## wurtzite SiC, silicon vacancy (V_Si), in the growth that favours it most
r2SCAN with HSE06 band edges results
formation energy with Fermi level at valence band top (charge -4): 16.61 eV

## TlCaF3 (space group Pm-3m)
DFT-PBEsol results
median energy of the optical transitions: 7.691 eV

## Na4SrHg3F12 (space group Im-3, no. 204)
DFT (r2SCAN) results
field gradient's asymmetry (F): 0.21

## ordered Ge0.125Si0.875O2 (space group P3121, no. 152), (01-11) face, 3 O termination above O, from the bulk band edges
hybrid DFT (HSE06) results
surface electron affinity: 1.9 eV

## Li2CaZrS4 (space group P2/m, no. 10)
DFT (r2SCAN) results
mean Bader basin volume (Li): 3.9 Å³
mean Bader basin volume (Ca): 12.4 Å³
mean Bader basin volume (Zr): 12.6 Å³
mean Bader basin volume (S): 30.6 Å³

## AlSCl (space group Pca21, no. 29)
r2SCAN+rVV10 results
energy above hull: 12 meV/atom
cohesive energy: 4.22 eV/atom
density: 2.21 g/cm³
experiment: AlSCl (orthorhombic): density 1.87 g/cm³

## monoclinic Ga4GeO8(001) on orthorhombic Zn2SnO4(001) [spinel (100)]
r2SCAN+rVV10 with HSE06 band edges results
valence offset (film less substrate): -0.46 eV
conduction offset (film less substrate): 0.97 eV

## B1 MgO, nitrogen–vacancy complex (N_O–V_O)
hybrid DFT (HSE06) results
remark: N_O–v_O(+5) may not be converged
net spin moment (charge +5): 0 μB

## MnFeAl12 (space group Amm2, no. 38), (011) face, Al termination above 2 Al, 2 Al, Al and Mn and, on the other side, Al termination above 2 Al, 2 Al, Al and Fe
DFT (r2SCAN) results
mean surface energy: 1.35 J/m²
mean tensile surface stress averaged over directions: 1.3 N/m

## Mg2Ru5GeB2 (space group P4/mbm, no. 127)
DFT (r2SCAN) results
net magnetic moment: 0.0 μB/atom

## chalcopyrite InGaP2 (space group I-42d)
DFT (r2SCAN) results
rms displacement along one axis (P, 0 K): 4.8 pm
rms displacement along one axis (P, 300 K): 8.5 pm
rms displacement along one axis (Ga, 0 K): 4.3 pm
rms displacement along one axis (Ga, 300 K): 8.9 pm
rms displacement along one axis (In, 0 K): 4.0 pm
rms displacement along one axis (In, 300 K): 9.3 pm

## BaFeRhP2 (space group I-4m2, no. 119), +1% uniaxial strain along [001], other dimensions held
hybrid DFT (HSE06) results
density of states within about 0.2 eV of the Fermi level: 0.252 states/eV per atom
energy relative to the unstrained cell: 0.759 meV/atom
uniaxial stress, positive in tension: 1.283 GPa

## Sr3As4 (space group Fdd2, no. 43), holes in the valence band
r2SCAN + SOC results
remark: The undoped crystal's own electrons and holes change the coefficient by 10 μV/K or more up to 10¹⁸ per cm³ at 600 K and up to 10¹⁹ at 900 K, and the second set's often at heavier doping and lower temperature too. Those values, of which some even have their sign reversed, hang on the gap, and on giving electrons and holes the same relaxation time. r2SCAN usually makes a gap too narrow. HSE06 gives these bands a gap of 1.12 eV
highest power factor over relaxation time (300 K): 11 ×10¹⁰ W/(m K² s)
highest power factor over relaxation time (600 K): 18 ×10¹⁰ W/(m K² s)
highest power factor over relaxation time (900 K): 25 ×10¹⁰ W/(m K² s)

## GeAsSe (space group Pnna, no. 52), -3% biaxial strain in the (001) plane
r2SCAN+D3(BJ) results
remark: without LO-TO splitting
highest zone-center phonon frequency: 337 cm-1

## SrFe2(P2O7)2 (space group P-1, no. 2)
r2SCAN+U results
log moment slope with log volume: 0.00
hydrostatic bulk modulus: 69.3 GPa

## Ba5In4Te4S7 (space group Imm2)
r2SCAN+rVV10 and r2SCAN results
remark: signs depend on the cell's orientation
piezoelectric strain coefficient (d15): -5.2 pC/N
piezoelectric strain coefficient (d24): 20.7 pC/N
piezoelectric strain coefficient (d31): -4.6 pC/N
piezoelectric strain coefficient (d32): 0.6 pC/N
piezoelectric strain coefficient (d33): 4.8 pC/N